DFT results

At the r²SCAN+rVV10 level, Pm-3m CoGa(111) on P42/nmc ZrO2(100) shows a shortest film–substrate distance of 1.92 Å and an interface dipole (ID) of 1.22 eV.
At the r²SCAN+rVV10 level, SiC(100) (F-43m) on top of Sr2ZnN2(001) (I4/mmm) shows a shortest film–substrate distance of 2.57 Å.
At the r²SCAN+rVV10 level, PbBrF(001) (P4/nmm) on top of ZnGa2O4(100) (Fd-3m) shows a shortest film–substrate distance of 2.45 Å and an interface dipole (ID) of -0.210 eV.
At the r²SCAN+rVV10 level, LaCu2(10-11) (P6/mmm) on top of AlInN2(010) (Pmc2_1) [wurtzite (10-10)] shows a shortest film–substrate distance of 2.26 Å and an interface dipole (ID) of -1.11 eV.
According to r²SCAN+rVV10, MgAl2O4(100) (Fd-3m) on top of Ba3In2O6(001) (I4/mmm) has a shortest film–substrate distance of 1.76 Å.
At the r²SCAN+rVV10 level, Sb(0001) (R-3m) on top of Ge2Sb2Te5(0001) (P-3m1) shows a shortest film–substrate distance of 3.57 Å and an interface dipole (ID) of -0.14 eV.
According to r²SCAN+rVV10, AuZn(111) (Pm-3m) on top of Bi2Te3(0001) (R-3m) has a shortest film–substrate distance of 2.74 Å and an interface dipole (ID) of 0.312 eV.
According to r²SCAN+rVV10, P42/mnm RuO2(110) on P4mm PbTiO3(100) has a shortest film–substrate distance of 1.85 Å and an interface dipole (ID) of 0.63 eV.
According to r²SCAN+rVV10, MgCu2(110) (Fd-3m) on top of SiGe(110) (F-43m) has a shortest film–substrate distance of 2.31 Å and an interface dipole (ID) of -0.76 eV.
According to r²SCAN+rVV10, Li(100) (Im-3m) on top of Pd4Se(001) (P-42_1c) has a shortest film–substrate distance of 2.40 Å.
According to r²SCAN+rVV10, Pm-3m ScPd3(100) on F-43m GaN(100), fit 2 has a shortest film–substrate distance of 1.98 Å and an interface dipole (ID) of -3.32 eV.
At the r²SCAN+rVV10 level, ZrSi2(021) (Cmcm) on top of CaAgP(10-10) (P-62m) shows a shortest film–substrate distance of 2.23 Å and an interface dipole (ID) of 1.37 eV.
At the r²SCAN+rVV10 level, Pnma NdBO3(100) on P3221 SiO2(10-10) shows a shortest film–substrate distance of 1.63 Å.
At the r²SCAN+rVV10 level, Fd-3m LiZn(100) on Pbca PdSe2(001) shows a shortest film–substrate distance of 2.38 Å and an interface dipole (ID) of -1.55 eV.
At the r²SCAN+rVV10 level, Pt(100) (Fm-3m) on top of NaErS2(10-14) (R-3m) shows a shortest film–substrate distance of 2.34 Å and an interface dipole (ID) of 1.89 eV.
According to r²SCAN+rVV10, Pt(111) (Fm-3m) on top of ZrO2(110) (Pca2_1) has a shortest film–substrate distance of 2.05 Å and an interface dipole (ID) of 1.65 eV.
At the r²SCAN+rVV10 level, P4/mmm FePt(001) on Fm-3m PbS(100) shows a shortest film–substrate distance of 2.26 Å.
At the r²SCAN+rVV10 level, CoSi2(110) (Fm-3m) on top of Ta3N5(001) (Cmcm) shows a shortest film–substrate distance of 1.80 Å and an interface dipole (ID) of 0.81 eV.
According to r²SCAN+rVV10, Cu3TaS4(110) (P-43m) on top of AlGaN2(100) (Pmc2_1) [wurtzite (11-20)] has a shortest film–substrate distance of 1.89 Å.
At the r²SCAN+rVV10 level, Pm-3m ZrRu(111) on Pnma InSbS3(001) shows a shortest film–substrate distance of 2.31 Å and an interface dipole (ID) of -0.98 eV.
At the r²SCAN+rVV10 level, V2C(010) (Pbcn) on top of CuGaSe2(101) (I-42d) shows a shortest film–substrate distance of 1.96 Å and an interface dipole (ID) of -0.80 eV.
At the r²SCAN+rVV10 level, Fm-3m Ag(111) on P21 Te2O5(001) shows a shortest film–substrate distance of 2.29 Å and an interface dipole (ID) of -0.924 eV.
At the r²SCAN+rVV10 level, Sr3Sn2O7(100) (Cmcm) on top of InGaP2(001) (P-4m2) [zincblende (100)] shows a shortest film–substrate distance of 1.91 Å.
At the r²SCAN+rVV10 level, Cmcm ZrSi2(010) on Fm-3m Rb2TeCl6(100) shows a shortest film–substrate distance of 2.67 Å.